Computed values

BiGaTe₃ [R3m], fixed BiSbTe₃ cell by r2SCAN → mean distance to the nearest neighbour 3.046 Å, mean distance from the Ga site to its 6 nearest neighbours 3.101 Å
Mo₄Nb₅Ru [P4/mmm], (101) facet, 12.5 Å thick layer by r2SCAN → mean distance to the nearest neighbour 2.668 Å, distance between the film's outermost nuclei 11.60 Å, shortest distance between two atoms 2.493 Å
Co₅IrNi [I4mm], (100) facet, 3.8 Å thick layer by PBEsol → mean distance to the nearest neighbour 2.336 Å, distance between the film's outermost nuclei 2.480 Å, shortest distance between two atoms 2.234 Å
ordered SnCd₃Se₃Te₀.₅S₀.₅ [Imm2], fixed Sn₂Ge₆Se₆TeS cell by r2SCAN → mean distance to the nearest neighbour 2.822 Å, mean distance from the Cd site to its 6 nearest neighbours 2.886 Å
RhRu₅ [P-6m2], (11-20) facet, 8.1 Å thick layer by r2SCAN → mean distance to the nearest neighbour 2.561 Å, distance between the film's outermost nuclei 6.573 Å, shortest distance between two atoms 2.539 Å
B₂BaF₂O₃ [P31m], fixed PbB₂O₃F₂ cell by r2SCAN+rVV10 → mean distance to the nearest neighbour 1.618 Å, mean distance from the Ba site to its 3 nearest neighbours 2.673 Å
Au₆CuIn₂ [P4₂/mnm], (110) facet, 12.5 Å thick layer by r2SCAN → mean distance to the nearest neighbour 2.770 Å, distance between the film's outermost nuclei 11.08 Å, shortest distance between two atoms 2.657 Å
Co₃PdPt₂ [Amm2], fixed Co₃PdNi₂ cell by PBEsol → mean distance to the nearest neighbour 2.460 Å, mean distance from the Pt site to its 12 nearest neighbours 2.516 Å
C₂GaNb₄ [R-3m], under uniaxial strain of +2% in the [11-20] direction, other dimensions fixed by r2SCAN → mean distance to the nearest neighbour 2.277 Å, shortest distance from Ga to its first shell of neighbours 2.843 Å, longest distance from Ga to its first shell of neighbours 3.201 Å
Pt2GeSi [Pmma], (100) surface, 7.3 Å film by PBEsol → mean distance to the nearest neighbour 2.455 Å, distance between the film's outermost nuclei 5.181 Å, shortest distance between two atoms 2.445 Å
DyIS [Pmmn], 2D sheet, 2-layer stack by rVV10 (remark: not the ground state; doubtful: the cells may be in different spin or electronic states, so their differences needn't come from the stated change) → mean distance to the nearest neighbour 2.842 Å
h-boron nitride [P6₃/mmc], under uniaxial strain of +3.6% in the [1-100] direction, other dimensions fixed by r2SCAN+rVV10 → mean distance to the nearest neighbour 1.462 Å, shortest distance from B to its first shell of neighbours 1.462 Å, longest distance from B to its first shell of neighbours 1.489 Å
M-niobia, under uniaxial strain of +2% in the [110] direction, other dimensions fixed by HSE06 → mean distance to the nearest neighbour 1.851 Å, shortest distance from O to its first shell of neighbours 1.760 Å, longest distance from O to its first shell of neighbours 2.016 Å
Cr3GaTiSe8 [R3m], spins 120° order by PBEsol → mean distance to the nearest neighbour 2.431 Å
Mg3Sc4Cu [P4/mmm], (110) surface, 4.6 Å film by r2SCAN → mean distance to the nearest neighbour 2.843 Å, distance between the film's outermost nuclei 3.754 Å, shortest distance between two atoms 2.557 Å
BrNiO₃Sr₂ [P4/nmm], fixed Sr₂NiO₃Cl cell by r2SCAN → mean distance to the nearest neighbour 2.222 Å, mean distance from the Br site to its 18 nearest neighbours 3.477 Å